First-principles data

formula  space group  functional  remark  result
trigonal Cd2SrAs2  #164  r2SCAN+rVV10  -  unit cell volume (5 atoms) 127.1 Å³; volume per atom 25.42 Å³
tetragonal TiZrSr2O6  #123  MACE-MPA-0+D3(BJ) (machine-learned potential)  -  volume of the conventional unit cell 132.5 Å³; number of formula units Z 1; volume per atom 13.25 Å³
tetragonal MoTa5Si2  #115  PET-OMat-S (machine-learned potential)  -  volume of the conventional unit cell (Z = 1) 132.0 Å³
MnTe  P63/mmc  CHGNet 0.3.0 (machine-learned potential)  not the ground state  volume of the unit cell (Z = 2) 90.93 Å³
tetragonal TlLi2AsS4  #121  PET-MAD-S 1.6 (machine-learned potential)  -  cell volume V 363.3 Å³; number of formula units Z 2
tetragonal CrLu2O6  #121  r²SCAN  -  unit cell volume (18 atoms) 230.6 Å³
hexagonal Mo2WN3  #194  SevenNet-0 (machine-learned potential)  -  unit cell volume 123.0 Å³; number of formula units Z 2
cubic AuNa2H6  #225  r²SCAN  -  unit-cell volume 378.4 Å³; number of formula units Z 4; volume per atom 10.51 Å³
Pd2I5Br  P-1  r2SCAN+rVV10  -  cell volume 489.9 Å³; number of atoms in the cell 16
tetragonal TaAs  #109  GGA-PBE  -  cell volume V (8 atoms) 142.2 Å³
rhombohedral MgO  #160  r²SCAN  -  unit cell volume (hexagonal axes) 212.4 Å³; number of atoms in the cell 18; volume per atom 11.80 Å³
SbAlB2P4  P3m1  r²SCAN  -  cell volume V 138.4 Å³; number of atoms in the cell 8; volume per atom 17.30 Å³
trigonal Zr4S5Se2Te  #156  r2SCAN+D3(BJ)  -  cell volume 291.2 Å³; number of formula units Z 1
monoclinic ordered Hf0.5Zr0.5S2  #10  PBE+D3(BJ)  -  unit cell volume (6 atoms) 130.0 Å³
tetragonal Na2CsBN2  #139  PET-MAD-S 1.6 (machine-learned potential)  -  cell volume V (Z = 2) 198.0 Å³; volume per atom 16.50 Å³
orthorhombic Ir4Lu3Ge4  #71  r²SCAN  -  cell volume V (22 atoms) 382.1 Å³; volume per atom 17.37 Å³
trigonal Li2Te7  #164  r2SCAN+D4  -  cell volume V (Z = 1) 264.3 Å³
rhombohedral ordered Hg0.25Mg0.75S0.5Te0.5  #160  MACE-MPA-0 (machine-learned potential)  -  unit-cell volume (hexagonal axes) 705.0 Å³; number of atoms in the cell 24
trigonal Cu3AgNa2Cl6  #157  GGA-PBEsol  -  volume of the conventional unit cell 266.9 Å³; number of atoms in the cell 12
hexagonal Pt3SnGe2  #191  MS0  -  volume of the conventional unit cell 109.6 Å³; number of formula units Z 1; volume per atom 18.26 Å³
rhombohedral Ba4As2HBr  #166  HSE  -  unit-cell volume (hexagonal axes, 24 atoms) 860.7 Å³
tetragonal ordered AuI0.5Br0.5  #109  SevenNet-0+D3(BJ) (machine-learned potential)  -  unit cell volume 495.2 Å³; number of atoms in the cell 16
orthorhombic Zn11Au4Ag9  #65  r²SCAN  -  cell volume V (48 atoms) 765.6 Å³; volume per atom 15.95 Å³
tetragonal Mn5C3  #140  MACE-MPA-0 (machine-learned potential)  doubtful: it relaxed to a cell whose proportions differ from the given one's by over 8%  unit cell volume (Z = 4) 255.5 Å³
SrI2  Pbca  r2SCAN+rVV10  -  unit-cell volume 988.3 Å³; number of formula units Z 8
rhombohedral HfSrO3  #148  SevenNet-l3i5 (machine-learned potential)  -  volume of the conventional unit cell (hexagonal axes, Z = 6) 452.8 Å³; volume per atom 15.09 Å³
monoclinic Hg2CaO3  #15  r²SCAN  -  unit cell volume (24 atoms) 388.3 Å³
tetragonal Au2PdSm  #139  r²SCAN  -  conventional cell volume (8 atoms) 155.5 Å³; volume per atom 19.44 Å³
orthorhombic CdIBr  #31  HSE06+D3  -  cell volume V 373.7 Å³; number of formula units Z 4
monoclinic CoPtIr2Si4  #6  vdW-DF-C09  -  cell volume V (Z = 1) 111.0 Å³
palmierite-type Nb2Ba3O8  #166  GGA-PBEsol  -  conventional cell volume (hexagonal axes, Z = 3) 667.2 Å³; volume per atom 17.11 Å³
trigonal Ga3B3As4Sb2  #156  PET-OMat-S (machine-learned potential)  -  volume of the unit cell (12 atoms) 243.8 Å³